First-principles data

LiSr3OsO6 in #167, temperature: 300 K by r2SCAN meta-GGA → a-axis lattice thermal conductivity of a single 100 nm grain 2.4 W/(m K), b-axis κph within one 100 nm crystallite 2.4 W/(m K), κL ∥ c (within one 100 nm grain) 2.7 W/(m K)
Ag2Pd3Te8 in C2/m by r2SCAN+rVV10 → mean atomic volume 26 A^3/atom
InTeI in #14 by r2SCAN+rVV10 → E above hull 0.0 meV per atom, E_coh 2.73 eV per atom, calculated density 5.24 g/cm^3, formation enthalpy with spin-orbit coupling -0.522 eV per atom [lab value: density = 5.07 g/cm³ (monoclinic, experimental density, not X-ray)]
Ba3FeSbO7 in #107, temperature: 600 K by r2SCAN+U → median group velocity of heat-carrying phonons along the direction of highest thermal conductivity 2.2 km/s, median heat-carrier lifetime in the most thermally conductive direction 4.5 ps
GeSi7 in P-43m by r2SCAN meta-GGA → K/μ 1.39, vl 8.20 km/s, S-wave velocity VS 4.96 km/s, vm 5.48 km/s, Debye temperature θD 597 K, theoretical minimum κL 1.3 W/(m K)
K2TiO3 in Cmcm by r2SCAN meta-GGA → absolute value of the nuclear quadrupole coupling constant of titanium 10.4 MHz, highest-frequency Ti NQR line 2.14 MHz
HfZr2PtTe8 in #10 by r2SCAN+D3(BJ) → average nearest-neighbor distance at the 3-coordinate Te site 2.852 Å
Mg3HfZn4 in #139 by r2SCAN meta-GGA → lightness (L*) 81, CIELAB a* (+ red, − green) 0.00, CIELAB b* 2, CIELAB chroma 2
Rb2KGa3F12 in #166 by r2SCAN meta-GGA → effective mass of electrons in the (001) plane 0.54 m_e, electron m* (∥ c) 0.63 m_e
BaPr2Sc2O7 in #136, F dopant on an O site, 8j site at (0.31, 0.31, 0.29), most favorable growth conditions for the defect by r2SCAN with HSE06 band edges (remark: further charges may be stable) → energy of formation for net charge +1 with the electron chemical potential at the VBM -3.77 eV, energy of formation for net charge -1 with the electron chemical potential at the VBM 5.62 eV
Ba2CuZn in #160 by WC → DOS within ~0.2 eV of EF 0.832 states/eV per atom, ⟨vF⟩ 3.956 10⁵ m/s
Sr3MgGa3 in #63 by r2SCAN meta-GGA → Sr-4d N(EF) per eV per Sr atom 0.59, Ga-4s N(EF) per eV per Ga atom 0.035, Ga-4p N(EF) per eV per Ga atom 0.74